Task: estimate the r2SCAN result for SrAl4Sb2O12 [I4/m].
Answer: Fröhlich coupling constant α for electrons 2.49, binding energy of the electron polaron 154 meV, electron polaron effective mass 0.73 m₀, hole Fröhlich coupling constant 5.08, polaronic binding energy of a hole 328 meV and hole effective mass including the polaron correction 7.8 m₀

Task: estimate the r²SCAN+U result for PbNi7Ta16O48 [P-1].
Answer: formation energy -2.8 eV per atom

Task: estimate the r2SCAN result for ZrCu2 [P6/mmm].
Answer: ε_2 at 0.5 eV excluding the intraband (Drude) term 49, ε_2 at 0.75 eV excluding the intraband (Drude) term 45, ε_2 at 1 eV excluding the intraband (Drude) term 44, ε_2 at 1.25 eV excluding the intraband (Drude) term 45, ε_2 at 1.5 eV excluding the intraband (Drude) term 46 and ε_2 at 2 eV excluding the intraband (Drude) term 25

Q: What does r2SCAN give for MgAg6Ga2 [C2/m]?
A: The single-crystal elastic constant C11 is 121 GPa, the single-crystal elastic constant C12 is 86.6 GPa, the single-crystal elastic constant C13 is 61.4 GPa, the single-crystal elastic constant C22 is 107 GPa, the single-crystal elastic constant C23 is 83.4 GPa and the single-crystal elastic constant C33 is 122 GPa.

Task: estimate the r²SCAN + spin-orbit coupling result for Ti2Fe3Sn [P63/mmc].
Answer: μ_orb of Sn (spins ∥ a) 0.003 Bohr magnetons

Task: estimate the r2SCAN result for RuNbO4 [I41md].
Answer: phonon free energy at 50 K 71 meV per atom, phonon free energy at 100 K 70 meV per atom, phonon free energy at 200 K 63 meV per atom, phonon free energy at 298 K 49 meV per atom, phonon free energy at 600 K -30 meV per atom and phonon free energy at 1000 K -189 meV per atom

Task: estimate the r2SCAN result for Ba5Pu2O12 [P-1].
Answer: hole effective mass along the c axis 2.6 m₀, hole effective mass at 15° from [110] 9.0 m₀ and hole effective mass at 7° from [1−10] 31 m₀

Task: estimate the r2SCAN result for Sb5Se4 [I4/m].
Answer: average volume per atom 30 Å³/atom

Task: estimate the r²SCAN+rVV10 result for RbTlBeBr4 [P21/m].
Answer: V_zz at the Be nucleus 0.045 ×10²¹ V/m², asymmetry parameter η of the Be EFG tensor 0.59, magnitude of C_Q(Be) 0.057 MHz and highest ν_NQR(Be) 0.030 MHz

Task: estimate the r2SCAN result for a self-trapped electron in RbPt2S3 [R-3m] (remark: no self-trapped carrier was found).
Answer: energy gain of the trapped state over the delocalized state 0.00 eV

Q: What does r2SCAN give for MoPt2 [Immm]?
A: The DOS(E_F) (with SOC) is 0.60 per eV per atom.

Q: What does rev-vdW-DF2 give for LaFCl2 [P63/mmc]?
A: The calculated electronic band gap is 4.0 eV.

Task: estimate the r²SCAN+rVV10 result for Hf-Al-Ta-Zr-O glass (cation ratio Hf:Al:Ta:Zr = 71:16:8:5) (remark: a learned potential made the glass).
Answer: optical dielectric constant 4.25 and relative permittivity ε_r (static) 18.8

Q: What does r2SCAN give for Ca3Cu2Sn3 [Cmcm]?
A: The resistivity–mean free path product along the worst axis is 36.6 ×10⁻¹⁶ Ω m².

Task: estimate the PBEsol result for Rb3AsS4 [I-43m].
Answer: formation energy -0.9 eV per atom

Task: estimate the r²SCAN+rVV10 with HSE06 band edges result for H in an interstitial position (H_i) in K2Au2SnS4 [P-1] (remark: further charges may be stable).
Answer: (-1/+1) defect level above the top of the valence band 1.73 eV and (-1/+1) defect level below the bottom of the conduction band 0.94 eV

Q: What does r²SCAN+U give for CeUVO6 [P-31c]?
A: The energy above hull (E_hull) is 147 meV per atom and the crystal density is 6.75 g/cm^3.

Task: estimate the r2SCAN result for Ni3Rh3Zn [R-3].
Answer: average volume per atom 12 Å³/atom

Task: estimate the r2SCAN result for the (100) surface plane of WMo3 [Fm-3m] (outermost layer 2 Mo, subsurface WMo and, on the other side, outermost layer WMo, subsurface 2 Mo).
Answer: average surface energy 3.74 J/m² and mean tensile surface stress τ (in-plane average) 2.5 N/m

Q: What does HSE06 give for Cs2FeTe2 [Ibam]?
A: The calculated minimum direct band gap is 2.37 eV and the calculated electronic band gap E_g with SOC included is 2.29 eV.

Q: What does HSE06 give for Si5C2Ge3 [R3m] (under 8 GPa)?
A: The average volume per atom is 15 Å³/atom.

Task: estimate the r2SCAN result for double perovskite Sr2SmSbO6 (at 300 kelvin).
Answer: phonon frequency below which 50% of the heat is carried 56 cm-1 and phonon frequency below which 90% of the heat is carried 179 cm-1

Q: What does r2SCAN give for Y3GeOS [P21/m]?
A: The magnitude of C_Q(O) is 0.274 MHz, the highest ν_NQR(O) is 0.082 MHz, the V_zz at the S nucleus is 0.55 ×10²¹ V/m², the asymmetry parameter η of the S EFG tensor is 0.36, the magnitude of C_Q(S) is 0.930 MHz and the highest ν_NQR(S) is 0.475 MHz.

Task: estimate the r2SCAN result for a neutral Sn vacancy defect (VSn) in normal spinel magnesium orthostannate (in the tin-rich limit).
Answer: defect formation enthalpy ΔH_f 10.5 eV